Simulation summary

formula & space group & theory & remark & result \\
\hline
orthorhombic CsLi$_2$Cl$_3$ (cesium lithium chloride) & #63 & PET-MAD-S 1.6 (machine-learned potential) & - & unit-cell volume (24 atoms) 647.0 Å³; volume per atom 26.96 Å³ \\
monoclinic MoVPt$_2$Se$_8$ (molybdenum vanadium platinum selenide) & #3 & r2SCAN+rVV10 & doubtful & unit-cell volume 259.1 Å³; number of atoms in the cell 12; volume per atom 21.59 Å³ \\
rhombohedral CsK$_3$Ta$_3$BiO$_{12}$ & #166 & DFT (PBEsol) & - & unit-cell volume (hexagonal axes, Z = 3) 802.2 Å³ \\
BaSr2Sb2 & P-3m1 & vdW-DF3-opt1 & - & unit-cell volume 195.1 Å³; number of formula units Z 1 \\
PbFCl-type praseodymium oxychloride & #129 & PET-OMat-S (machine-learned potential) & - & unit-cell volume (Z = 2) 115.8 Å³; volume per atom 19.30 Å³ \\
rhombohedral CaBi$_2$S$_4$ (calcium bismuth sulfide) & #166 & HSE06+D3 & - & unit-cell volume (hexagonal axes) 505.9 Å³; number of formula units Z 3 \\
Rb4H2IBr & P2/m & r2SCAN+rVV10 & - & unit-cell volume 283.0 Å³; number of atoms in the cell 8 \\
monoclinic Al$_2$GaInP$_3$As & #8 & DFT (PBEsol) & - & unit-cell volume 352.9 Å³; number of formula units Z 2; volume per atom 22.05 Å³ \\
rhombohedral CsRbSr$_2$F$_6$ (cesium rubidium strontium fluoride) & #146 & r2SCAN meta-GGA & - & unit-cell volume (hexagonal axes) 679.8 Å³; number of atoms in the cell 30 \\
tetragonal NaAlPo$_2$ & #140 & r2SCAN+rVV10 & - & unit-cell volume (16 atoms) 495.2 Å³ \\
Hf3Zr2Si4 & P41212 & r2SCAN meta-GGA & - & unit-cell volume 646.6 Å³; number of atoms in the cell 36 \\
monoclinic Sc$_2$AlGaO$_6$ (scandium aluminum gallium oxide) & #8 & r2SCAN meta-GGA & - & unit-cell volume (20 atoms) 231.5 Å³ \\
tetragonal Ni-Cu-Zn compound NiCu$_2$Zn & #123 & r2SCAN meta-GGA & - & unit-cell volume 46.00 Å³; number of formula units Z 1; volume per atom 11.50 Å³ \\
RbKCuBr4 & P21/m & r2SCAN+rVV10 & - & unit-cell volume 443.5 Å³; number of formula units Z 2 \\
NH4MnCl3 & P-43m & r2SCAN+rVV10 & - & unit-cell volume 124.0 Å³; number of atoms in the cell 9 \\
cubic cesium lithium tungstate (CsLiWO$_4$) & #216 & r2SCAN meta-GGA & - & unit-cell volume 604.2 Å³; number of formula units Z 4 \\
tetragonal K$_5$AuO$_2$S & #123 & HSE06 hybrid DFT & - & unit-cell volume (9 atoms) 250.1 Å³ \\
orthorhombic Zr$_2$TaNbN$_4$ (zirconium tantalum niobium nitride) & #25 & SevenNet-0 (machine-learned potential) & - & unit-cell volume 92.19 Å³; number of atoms in the cell 8 \\
monoclinic Ba$_2$YV$_3$O$_{11}$ (barium yttrium vanadium oxide) & #14 & r2SCAN+U & - & unit-cell volume (Z = 4) 1027 Å³ \\
SrZnFe(PO4)2 & P-1 & r2SCAN+U & - & unit-cell volume 311.7 Å³; number of atoms in the cell 26 \\
orthorhombic Pd$_3$GeBi$_2$ & #36 & r2SCAN meta-GGA & - & unit-cell volume (Z = 4) 487.7 Å³ \\
monoclinic Y$_2$GaSi (yttrium gallium silicide) & #11 & r2SCAN meta-GGA & - & unit-cell volume 182.3 Å³; number of atoms in the cell 8 \\
tetragonal CaRu$_2$SiGe & #107 & HSE06 hybrid DFT & - & unit-cell volume 173.3 Å³; number of formula units Z 2 \\
Sr2CrOsO6 & P4/nnc & r2SCAN+U & - & unit-cell volume (40 atoms) 476.8 Å³ \\
monoclinic GeSiN$_2$O & #4 & MACE-MPA-0 (machine-learned potential) & - & unit-cell volume 132.3 Å³; number of formula units Z 2 \\
gamma-copper(I) bromide & #216 & DFT-LDA & - & unit-cell volume (Z = 4) 166.6 Å³ \\
tetragonal Pt-Au compound Pt$_3$Au$_5$ & #99 & EAM (force field) & - & unit-cell volume 130.7 Å³; number of atoms in the cell 8; volume per atom 16.34 Å³ \\
orthorhombic RbKSiO$_3$ & #40 & r2SCAN meta-GGA & - & unit-cell volume (Z = 4) 418.1 Å³; volume per atom 17.42 Å³ \\
triclinic Hf$_8$Zr$_7$ReO$_{32}$ (hafnium zirconium rhenium oxide) & #1 & r2SCAN meta-GGA & - & unit-cell volume (Z = 1) 542.4 Å³ \\
orthorhombic LiAg$_2$Te (lithium silver telluride) & #63 & r2SCAN+rVV10 & - & unit-cell volume 341.4 Å³; number of formula units Z 4 \\
cadmium tin phosphide chalcopyrite & - & r2SCAN+rVV10 & - & unit-cell volume 403.2 Å³; number of formula units Z 4; volume per atom 25.20 Å³ \\
VGe2 & I4/mmm & DFT-LDA & - & unit-cell volume 83.41 Å³; number of formula units Z 2 \\